First-principles data

DFT-PBE predicts that inverse perovskite lithium barium hydride has a cell volume V (Z = 1) of 63.95 Å³ and a volume per atom of 12.79 Å³. MACE-MPA-0 (machine-learned potential) predicts that Bi2RuFeO6 (space group Cm) has a cell volume of 271.5 Å³, a number of atoms in the cell of 20 and a volume per atom of 13.57 Å³. DFT-PBE predicts that D022 titanium trialuminide has a cell volume of 127.3 Å³, a number of formula units Z of 2 and a volume per atom of 15.91 Å³. DFT-r2SCAN gives Na5Tb4Si4O16F (space group I-4) a unit cell volume of 726.6 Å³, a number of formula units Z of 2 and a volume per atom of 12.11 Å³. DFT-PBEsol gives AcRuCoO6 (space group P312) a cell volume of 115.6 Å³ and a number of formula units Z of 1. DFT-PBE gives Na2TaNbO6 (space group Amm2) a unit cell volume (20 atoms) of 253.4 Å³ and a volume per atom of 12.67 Å³. DFT-PBEsol gives Mg3Ag2Se4 (space group P-43m) a conventional cell volume (Z = 1) of 223.2 Å³. r2SCAN+U predicts that Ga2CrO5 (space group P63/mmc) has a cell volume V of 173.6 Å³ and a number of formula units Z of 2. r2SCAN+rVV10 gives α-molybdenum ditelluride a unit-cell volume (Z = 2) of 154.1 Å³ and a volume per atom of 25.69 Å³. r2SCAN+rVV10 gives Y4GaGeTe2 (space group P2/m) a conventional cell volume (Z = 1) of 219.0 Å³ and a volume per atom of 27.37 Å³. DFT-PBEsol predicts that CoNi3GeSi3 (space group Pm) has a unit cell volume (8 atoms) of 96.34 Å³ and a volume per atom of 12.04 Å³. DFT-r2SCAN gives Na2CuIr2S5 (space group R3m) a cell volume (hexagonal axes) of 543.0 Å³, a number of formula units Z of 3 and a volume per atom of 18.10 Å³.